Computed values

trigonal HgGeSe [No. 156] was studied in HSE06 with spin–orbit coupling, where its undoped Seebeck coefficient with scattering by density of states (300 K) equals -76 μV/K, its undoped Seebeck coefficient with scattering by density of states (600 K) equals -57 μV/K and its undoped Seebeck coefficient with scattering by density of states (900 K) equals -50 μV/K.

rhombohedral CaBi2Se4 [No. 166] was studied in HSE06 with spin–orbit coupling, where its undoped Seebeck coefficient with scattering by density of states (300 K) equals -694 μV/K, its undoped Seebeck coefficient with scattering by density of states (600 K) equals -402 μV/K and its undoped Seebeck coefficient with scattering by density of states (900 K) equals -283 μV/K.